double perovskite Ba2NiOsO6; PBEsol; electron phonon coupling lambda (carriers by spin, minority): 0.16; transport electron phonon coupling (carriers by spin, minority): 0.20
Ti5As3 in #62; PBEsol; electron phonon coupling lambda: 0.61; three lowest branches share of lambda: 9 %; superconducting temperature: 3.2 K; superconducting temperature anisotropic: 3.2 K; superconducting temperature by McMillan's formula: 3.5 K; superconducting temperature by Allen and Dynes formula: 3.6 K
Sr2Ca6Ir in #225; PBEsol+SOC; electron phonon coupling lambda: 0.16; three lowest branches share of lambda: 23 %; superconducting temperature: 0.00 K; superconducting temperature anisotropic: 0.00 K; Sommerfeld coefficient with phonon enhancement: 22 mJ/(K² mol of formula units); states of both spins at Fermi level: 0.90 per eV per atom
RuO3 in #182; r2SCAN; electron phonon coupling lambda: 0.26; three lowest branches share of lambda: 12 %; superconducting temperature: 0.00 K; superconducting temperature anisotropic: 0.00 K; Sommerfeld coefficient with phonon enhancement: 3.7 mJ/(K² mol of formula units); states of both spins at Fermi level: 0.31 per eV per atom
TiMnAl2 in #123; PBEsol; electron phonon coupling lambda (carriers by spin, minority): 0.35; transport electron phonon coupling (carriers by spin, minority): 0.37
NiSb3 in Im-3; r2SCAN; electron phonon coupling lambda: 0.42; three lowest branches share of lambda: 12 %; superconducting temperature: 0.34 K; superconducting temperature anisotropic: 0.42 K; superconducting temperature by McMillan's formula: 0.40 K; superconducting temperature by Allen and Dynes formula: 0.40 K